Computed values

| crystal | symmetry | case | functional | result |
|---|---|---|---|---|
| In5P2N2Sb | C2 | - | MACE-MPA-0 (machine-learned potential) | formation energy 0.02 eV atom⁻¹ |
| La3ScAl2O9 | P-3m1 | - | DFT (r2SCAN) | avg. Bader vol. (La) 17.5 Å^3; avg. Bader vol. (Sc) 7.4 Å^3; avg. Bader vol. (Al) 3.0 Å^3; avg. Bader vol. (O) 12.0 Å^3 |
| Sc2V2Ge2N | I4/mmm, tetragonal | - | DFT (r2SCAN) | d(log moment)/d(log volume) 1.85; bulk modulus under hydrostatic loading 111 GPa |
| K-dawsonite (KAl(CO3)(OH)2) | - | hole transport | HSE06 + spin-orbit coupling | Seebeck coefficient at 300 K and a carrier concentration of 1e+18 cm⁻³ 676 uV/K; Seebeck coefficient at 300 K and a carrier concentration of 1e+19 cm⁻³ 478 uV/K; Seebeck coefficient at 300 K and a carrier concentration of 1e+20 cm⁻³ 284 uV/K; Seebeck coefficient at 300 K and a carrier concentration of 1e+21 cm⁻³ 116 uV/K |
| Ba2SrWO6 | R-3 | holes | r2SCAN + spin-orbit coupling | Seebeck coefficient at 900 K and a carrier concentration of 1e+18 cm⁻³ 885 uV/K; Seebeck coefficient at 900 K and a carrier concentration of 1e+19 cm⁻³ 687 uV/K; Seebeck coefficient at 900 K and a carrier concentration of 1e+20 cm⁻³ 488 uV/K; Seebeck coefficient at 900 K and a carrier concentration of 1e+21 cm⁻³ 290 uV/K |
| SiGeO4 | P1, triclinic | - | HSE06+BSE | exciton binding energy (lowest direct state) 1.369 eV; lowest optically allowed excitonic transition energy 5.778 eV; BSE refractive index at 589 nm 1.619 |
| Cs2Cr2UO9(NO3)2 | P-1 | - | DFT (r2SCAN) | 5p-projected electron count per Cs site in the occupied bands 6.0; barycentre of the filled part of the Cs 5p band referenced to the valence band edge E_v -5.34 eV; 3d-projected electron count per Cr site in the occupied bands 3.9; barycentre of the filled part of the Cr 3d band referenced to the valence band edge E_v -3.51 eV; 6d-projected electron count per U site in the occupied bands 1.7; barycentre of the filled part of the U 6d band referenced to the valence band edge E_v -3.08 eV |
| K2TlAsF6 | P1, triclinic | - | r2SCAN shifted to the HSE06 gap | refractive index extrapolated to infinite wavelength 1.60; optical dielectric constant 2.56; refractive index at 589 nm 1.62; static electronic birefringence 0.063; optical anisotropy Δn (589 nm) 0.068; Abbe's number 33 |